Computed values

Calculations on Sb3AlN2As2 in P3m1 with r2SCAN+SOC yield a cell volume V of 187.6 Å³, a number of atoms in the cell of 8 and a volume per atom of 23.45 Å³.
Calculations on La2Si2O7 in P43212 with PBEsol yield a unit cell volume of 604.7 Å³ and a number of formula units Z of 4.
With r2SCAN+rVV10, we obtain for BaNb2WSe6 in P-62m a volume of the conventional unit cell (Z = 1) of 255.4 Å³.
Calculations on the cadmium magnesium oxide Cd2Mg5O7 in R3m with MACE-MPA-0+D3(BJ) (machine-learned potential) yield a volume of the conventional unit cell (hexagonal axes) of 550.8 Å³, a number of formula units Z of 3 and a volume per atom of 13.11 Å³.
Calculations on the Mg-Ir-Pt compound Mg6IrPt5 in P2/m with r2SCAN yield a cell volume V (Z = 1) of 183.2 Å³.
Calculations on perovskite CsCaH3 with r2SCANh yield a unit cell volume (Z = 1) of 97.55 Å³.
With r2SCAN, we obtain for LuCuB5O10 in Ibam a volume of the unit cell of 658.9 Å³ and a number of formula units Z of 4.
Calculations on the Ta-Fe-Al compound Ta3Fe8Al in P3m1 with r2SCAN yield a unit cell volume (12 atoms) of 158.3 Å³.
With MS-B86bl, we obtain for the titanium aluminum oxide Ti6Al2O in Fm-3m a unit-cell volume (Z = 4) of 548.2 Å³.
With PBEsol, we obtain for rock-salt PbSe in Fm-3m a conventional cell volume of 227.0 Å³ and a number of atoms in the cell of 8.
Calculations on the lithium bismuth sulfide LiBiS2 in P4/mmm with PET-OMat-S (machine-learned potential) yield a volume of the unit cell (4 atoms) of 87.28 Å³ and a volume per atom of 21.82 Å³.
With MACE-MPA-0 (machine-learned potential), we obtain for Ga2TiO5 in Cmcm a volume of the conventional unit cell (Z = 4) of 367.9 Å³ and a volume per atom of 11.50 Å³.